First-principles data

| Formula | Space group | Theory | Result |
|---|---|---|---|
| C$_{5}$H$_{8}$AgBrN$_{2}$ | C2/m | r2SCAN+rVV10 shifted to the HSE06 gap | refractive index at 589 nm (along b) 1.81; refractive index at 589 nm (along a) 1.88; refractive index at 589 nm (perpendicular to the ab plane) 1.92 |
| C14H14CuN4O6 | P-1 | r2SCAN+rVV10 shifted to the HSE06 gap | refractive index at 589 nm (at 12° from c) 1.62; refractive index at 589 nm (at 28° from a) 1.81; refractive index at 589 nm (at 18° from b) 1.96 |
| NaSrI$_{2}$Br | P2$_{1}$/m | r2SCAN shifted to the HSE06 gap+SOC | refractive index at 589 nm (at 33° from a) 1.83; refractive index at 589 nm (along b) 1.85; refractive index at 589 nm (at 30° from c) 1.86 |
| Mg$_{4}$MnSe$_{5}$ | Cm | r2SCAN+rVV10 shifted to the HSE06 gap | refractive index at 589 nm (at 51° from c) 2.21; refractive index at 589 nm (at 22° from a) 2.21; refractive index at 589 nm (along b) 2.24 |
| KSr$_{2}$TiCl$_{8}$ | P2/m | r2SCAN+U+rVV10 shifted to the HSE06 gap | refractive index at 589 nm (at 28° from c) 1.69; refractive index at 589 nm (at 28° from a) 1.72; refractive index at 589 nm (along b) 1.73 |
| LiYMgCl$_{6}$ | P$\bar{3}$1c | r2SCAN shifted to the HSE06 gap | refractive index at 589 nm (across c) 1.76; refractive index at 589 nm (along c) 1.74 |
| BaU2S5 | P21/c | r2SCAN shifted to the HSE06 gap | refractive index at 589 nm (at 8° from c) 2.89; refractive index at 589 nm (along b) 3.07; refractive index at 589 nm (nearly perpendicular to the bc plane) 3.14 |
| C$_{17}$H$_{14}$BrFO$_{2}$S | P$\bar{1}$ | r2SCAN+rVV10 shifted to the HSE06 gap | refractive index at 589 nm (at 30° from a) 1.75; refractive index at 589 nm (at 32° from c) 1.90; refractive index at 589 nm (at 10° from b) 1.98 |
| Pb$_{7}$Cl$_{2}$F$_{12}$ | P$\bar{6}$ | r2SCAN shifted to the HSE06 gap+SOC | refractive index at 589 nm (across c) 2.00; refractive index at 589 nm (along c) 2.03 |
| Li3Pb2USe6 | C2/m | r2SCAN+rVV10 shifted to the HSE06 gap | refractive index at 589 nm (nearly perpendicular to the ab plane) 3.14; refractive index at 589 nm (along b) 3.36; refractive index at 589 nm (at 4° from a) 3.45 |
| C$_{10}$H$_{10}$F$_{2}$S$_{2}$ | P$\bar{1}$ | r2SCAN+rVV10 shifted to the HSE06 gap | refractive index at 589 nm (at 52° from b) 1.71; refractive index at 589 nm (at 37° from a) 1.83; refractive index at 589 nm (at 40° from b) 1.92 |
| RaPa2S6 | P-31m | r2SCAN+rVV10 shifted to the HSE06 gap | refractive index at 589 nm (across c) 2.63; refractive index at 589 nm (along c) 2.37 |
| Rb$_{4}$Y$_{3}$PuSe$_{8}$ | R$\bar{3}$m | r2SCAN+rVV10 shifted to the HSE06 gap | refractive index at 589 nm (across c) 2.36; refractive index at 589 nm (along c) 2.19 |
| Ba$_{3}$NpZr$_{2}$O$_{9}$ | P$\bar{3}$m1 | r2SCAN shifted to the HSE06 gap | refractive index at 589 nm (across c) 2.06; refractive index at 589 nm (along c) 2.07 |
| RbVCl$_{3}$ | P6$_{3}$/mmc | r2SCAN+U+rVV10 shifted to the HSE06 gap | refractive index at 589 nm (across c) 1.75; refractive index at 589 nm (along c) 1.82 |
| SrMgZn$_{2}$F$_{8}$ | Cmmm | r2SCAN shifted to the HSE06 gap | refractive index at 589 nm (along a) 1.45; refractive index at 589 nm (along b) 1.45; refractive index at 589 nm (along c) 1.48 |
| C$_{32}$H$_{24}$Cl$_{2}$Cu$_{2}$N$_{4}$O$_{6}$ | P$\bar{1}$ | r2SCAN+rVV10 shifted to the HSE06 gap | refractive index at 589 nm (at 54° from b) 1.53; refractive index at 589 nm (at 46° from a) 1.94; refractive index at 589 nm (at 36° from c) 2.06 |
| NaScV$_{2}$O$_{7}$ | C2 | r2SCAN shifted to the HSE06 gap | refractive index at 589 nm (at 18° from a) 2.00; refractive index at 589 nm (along b) 2.06; refractive index at 589 nm (at 31° from c) 2.10 |
| Rb$_{2}$CoPt$_{2}$Se$_{4}$ | C2/m | r2SCAN+rVV10 shifted to the HSE06 gap | refractive index at 589 nm (at 10° from b) 2.77; refractive index at 589 nm (at 56° from c) 3.08; refractive index at 589 nm (at 26° from a) 3.31 |
| Rb2YbI4 | I4/mmm | r2SCAN shifted to the HSE06 gap+SOC | refractive index at 589 nm (across c) 1.83; refractive index at 589 nm (along c) 1.76 |
| Rb$_{4}$As$_{3}$ | Cmcm | r2SCAN+rVV10 shifted to the HSE06 gap | refractive index at 589 nm (along a) 1.86; refractive index at 589 nm (along b) 2.65; refractive index at 589 nm (along c) 1.86 |
| Cs2MnSiS4 | Fddd | r2SCAN+rVV10 shifted to the HSE06 gap | refractive index at 589 nm (along a) 2.05; refractive index at 589 nm (along b) 1.94; refractive index at 589 nm (along c) 1.93 |
| NaNdTe$_{2}$ | R$\bar{3}$m | r2SCAN+rVV10 shifted to the HSE06 gap | refractive index at 589 nm (across c) 3.12; refractive index at 589 nm (along c) 2.81 |
| RbLi6SbO6 | R-3m | r2SCAN shifted to the HSE06 gap | refractive index at 589 nm (across c) 1.76; refractive index at 589 nm (along c) 1.73 |
| C$_{30}$H$_{28}$O$_{4}$S$_{4}$ | P$\bar{1}$ | r2SCAN+rVV10 shifted to the HSE06 gap | refractive index at 589 nm (at 25° from a) 1.73; refractive index at 589 nm (at 33° from b) 1.93; refractive index at 589 nm (at 15° from c) 2.07 |
| K$_{3}$LaGe$_{2}$O$_{7}$ | P6$_{3}$/mmc | r2SCAN shifted to the HSE06 gap | refractive index at 589 nm (across c) 1.65; refractive index at 589 nm (along c) 1.66 |
| C$_{18}$H$_{13}$Br | P$\bar{1}$ | r2SCAN+rVV10 shifted to the HSE06 gap | refractive index at 589 nm (nearly perpendicular to the bc plane) 1.70; refractive index at 589 nm (at 40° from c) 1.96; refractive index at 589 nm (at 47° from b) 2.05 |
| InGaUCl$_{6}$ | P$\bar{3}$1c | r2SCAN+U shifted to the HSE06 gap | refractive index at 589 nm (across c) 1.93; refractive index at 589 nm (along c) 1.87 |
| CeV$_{3}$(BO$_{3}$)$_{4}$ | R32 | r2SCAN+U shifted to the HSE06 gap | refractive index at 589 nm (across c) 1.92; refractive index at 589 nm (along c) 1.85 |
| K$_{2}$PbCuF$_{8}$ | P$\bar{1}$ | r2SCAN shifted to the HSE06 gap | refractive index at 589 nm (at 39° from a) 1.43; refractive index at 589 nm (at 52° from c) 1.50; refractive index at 589 nm (at 46° from c) 1.51 |
| NiCoF$_{4}$ | Cmmm | r2SCAN+U shifted to the HSE06 gap | refractive index at 589 nm (along a) 1.56; refractive index at 589 nm (along b) 1.56; refractive index at 589 nm (along c) 1.58 |
| Ca$_{2}$Ru$_{3}$O$_{8}$ | C2/m | r2SCAN shifted to the HSE06 gap | refractive index at 589 nm (perpendicular to the bc plane) 2.25; refractive index at 589 nm (along b) 3.51; refractive index at 589 nm (along c) 5.94 |